Simulation summary

[r2SCAN+rVV10] triclinic C17H17ClN2O3 (space group P-1): me* at 5° from [1−11] = 8.4 mₑ, me* at 19° from [10−1] = 17 mₑ